Calculations on CaY2HfAs4 in P2/m with r2SCAN meta-GGA yield a mean Bader basin volume (Ca) of 13.0 Å³, a mean Bader basin volume (Y) of 15.6 Å³, a mean Bader basin volume (Hf) of 14.9 Å³ and a mean Bader basin volume (As) of 32.3 Å³.
Calculations on Ga3Mg5 in Fmmm, no. 69 with r2SCAN meta-GGA yield a mean Bader basin volume (Mg) of 8.0 Å³ and a mean Bader basin volume (Ga) of 38.2 Å³.